DFT results

r²SCANh run on KLaAlF₇ (P2₁2₁2₁) finished: total spin moment = 0.00 μB/formula unit
DFT-r2SCAN run on NaCaBi₂ (P4/mmm) finished: total spin moment = 0.00 μB/formula unit
DFT-r2SCAN run on Sr₁₅MnGe₁₆O₄₈ (Cm) (remark: the magnetic order is undecided) finished: total spin moment = 5.00 μB/formula unit
DFT-PBEsol run on AuSb₇Te₂ (R3̄m) finished: total spin moment = 0.00 μB/formula unit
revTPSS run on L21 Mn₂TiAl finished: total spin moment = 2.98 μB/formula unit
r²SCAN+U run on Ni₃Fe₂O₆ (C2/m) finished: total spin moment = 4.00 μB/formula unit
DFT-PBEsol run on AgCo₄MnSe₈ (F4̄3m) (remark: another spin order may be lower) finished: total spin moment = 3.99 μB/formula unit
DFT-r2SCAN run on Ce₂P₃N₇ (C2/c) finished: total spin moment = 2.00 μB/formula unit
r²SCAN+rVV10 run on Sr2CuCl6 (P21/c) finished: total spin moment = 1.00 μB/formula unit
PW91 run on Mn₂Al₂PbSn (P4mm) (remark: another spin order may be lower) finished: total spin moment = 3.28 μB/formula unit
r²SCAN+rVV10 run on Y2SnTe (P4/mmm) finished: total spin moment = 0.00 μB/formula unit
DFT-PBEsol run on RbNaRhF₆ (P312) (remark: another spin order may be lower) finished: total spin moment = 1.00 μB/formula unit
DFT-r2SCAN run on YbCuP (P6₃/mmc) finished: total spin moment = 0.00 μB/formula unit
DFT-r2SCAN run on CsLuCdTe₃ (Cmcm) finished: total spin moment = 0.00 μB/formula unit
DFT-r2SCAN run on LiGdCu₂As₂ (P3̄m1) (remark: the magnetic order is undecided) finished: total spin moment = 7.00 μB/formula unit
r²SCAN+rVV10 run on LiZr₂Te₄ (P2/m) finished: total spin moment = 0.00 μB/formula unit